Calculated properties

According to DFT-r2SCAN, SrMgAu2Zn2 (P-3m1) has an elastic constant (C11) of 130 GPa, an elastic constant (C12) of 66.9 GPa, an elastic constant (C13) of 36.8 GPa, an elastic constant (C33) of 80.9 GPa, an elastic constant (C44) of 19.6 GPa and an elastic constant (C14) of 0.4 GPa.

According to r2SCAN+rVV10, Ba2GeSb4S10 (P42/mbc) (at 300 K) has a median free path (heat carriers) of 20 nm, a median speed (heat carriers) of 1.8 km/s and a median lifetime (heat carriers) of 11 ps.

According to DFT-PBEsol, orthorhombic AuIrVW (Pmmm) (remark: without LO-TO splitting) has a highest zone-center phonon of 239 cm⁻¹.

At the r2SCAN+U level, LiInUBr6 (P-31c) shows a magnetic moment of 0.22 μB per atom.